crystal & symmetry & functional & remark & result \\
\hline
MnPt$_3$O$_6$ & Cmmm, no. 65 & MACE-MPA-0 (machine-learned potential) & not the ground state & volume of the conventional unit cell 236.1 Å³; number of formula units Z 2; volume per atom 11.80 Å³ \\
MgSiO$_3$ ilmenite & - & PBE & - & volume of the conventional unit cell (hexagonal axes, 30 atoms) 271.8 Å³ \\
zinc-blende BP & F-43m & PET-OMAD-S (machine-learned potential) & - & volume of the conventional unit cell (Z = 4) 92.29 Å³ \\
U$_2$Co$_3$Ge & P6$_3$/mmc, no. 194 & SevenNet-0 (machine-learned potential) & - & volume of the conventional unit cell (Z = 2) 177.7 Å³ \\
Au & - & LDA & - & volume of the conventional unit cell (4 atoms) 66.28 Å³ \\
PtCu$_3$ & C2/m, no. 12 & MEAM (force field) & - & volume of the conventional unit cell 102.2 Å³; number of atoms in the cell 8 \\
TaNb$_5$C$_6$ & P$\bar{6}$, no. 174 & r2SCAN & - & volume of the conventional unit cell 146.6 Å³; number of formula units Z 1 \\
Ti$_7$TaC$_4$ & R3m, no. 160 & GFN1-xTB (tight binding) & - & volume of the conventional unit cell (hexagonal axes) 426.6 Å³; number of formula units Z 3 \\
Ho$_4$Po$_3$S$_4$ & C2/m, no. 12 & r2SCAN+rVV10 & - & volume of the conventional unit cell 607.4 Å³; number of formula units Z 2 \\
19H-SiC & P3m1, no. 156 & Vashishta (force field) & - & volume of the conventional unit cell 391.5 Å³; number of atoms in the cell 38; volume per atom 10.30 Å³ \\
Al2WMo & Fm-3m & OFR2 & - & volume of the conventional unit cell 238.6 Å³; number of formula units Z 4 \\
orthorhombic BaTiO$_3$ & - & PBEsol & - & volume of the conventional unit cell 127.2 Å³; number of atoms in the cell 10 \\
HfSn5Se12 & C2 & r2SCAN & - & volume of the conventional unit cell 1276 Å³; number of formula units Z 2; volume per atom 35.44 Å³ \\
NaAlSSe & R3m, no. 160 & PBEsol & - & volume of the conventional unit cell (hexagonal axes) 231.1 Å³; number of atoms in the cell 12 \\
rutile NbO$_2$ & - & PBE & - & volume of the conventional unit cell (6 atoms) 71.83 Å³ \\
Dy$_2$CoC$_4$ & Ibam, no. 72 & PBE & - & volume of the conventional unit cell (28 atoms) 362.3 Å³ \\
ZrTiC$_2$ & Pmmn, no. 59 & PBE & - & volume of the conventional unit cell 93.25 Å³; number of formula units Z 2; volume per atom 11.66 Å³ \\
C15 TiCo$_2$ & - & PBEsol & - & volume of the conventional unit cell (24 atoms) 281.4 Å³ \\
Hg$_2$Zn$_3$S$_2$Te$_3$ & R3m, no. 160 & B3LYP+SOC & - & volume of the conventional unit cell (hexagonal axes) 874.4 Å³; number of formula units Z 3; volume per atom 29.15 Å³ \\
Sr$_3$Pd$_2$Bi$_3$ & Cmcm, no. 63 & r2SCAN+rVV10 & - & volume of the conventional unit cell (Z = 4) 912.3 Å³ \\
zinc-blende InSb & F-43m & r2SCAN & - & volume of the conventional unit cell 282.0 Å³; number of atoms in the cell 8 \\
Ga$_5$Al$_3$Sb$_8$ & Amm2, no. 38 & PET-OMAD-S (machine-learned potential) & - & volume of the conventional unit cell 919.8 Å³; number of formula units Z 2 \\
CsNaZn$_2$Br$_6$ & C2/c, no. 15 & r2SCAN+rVV10 & - & volume of the conventional unit cell 1459 Å³; number of formula units Z 4 \\
CrMnP$_2$ & P$\bar{3}$m1, no. 164 & PBE & - & volume of the conventional unit cell (Z = 1) 49.60 Å³ \\
NaLiBe$_3$O$_4$ & P$\bar{1}$, no. 2 & r2SCAN & - & volume of the conventional unit cell (Z = 4) 282.6 Å³ \\
Ti$_6$MoFe & I4/mmm, no. 139 & PBEsol & - & volume of the conventional unit cell (Z = 2) 244.5 Å³ \\
YLuPdZnO$_6$ & R3, no. 146 & HSE06 & - & volume of the conventional unit cell (hexagonal axes, Z = 3) 351.8 Å³ \\
MgAl$_2$O$_4$ & R3m, no. 160 & GAM & - & volume of the conventional unit cell (hexagonal axes) 406.0 Å³; number of atoms in the cell 42 \\
La$_2$CoVO$_6$ & P2$_1$/c, no. 14 & PBE & - & volume of the conventional unit cell 243.0 Å³; number of formula units Z 2; volume per atom 12.15 Å³ \\
Eu$_4$Bi$_3$ & I$\bar{4}$3d, no. 220 & r2SCAN+rVV10 & - & volume of the conventional unit cell 943.9 Å³; number of formula units Z 4; volume per atom 33.71 Å³ \\
CsNdNi$_4$As$_4$ & C2/m, no. 12 & MACE-MPA-0 (machine-learned potential) & - & volume of the conventional unit cell 394.7 Å³; number of formula units Z 2 \\
KScO$_2$ & I4$_1$/amd, no. 141 & vdW-DF & - & volume of the conventional unit cell 237.5 Å³; number of formula units Z 4; volume per atom 14.84 Å³ \\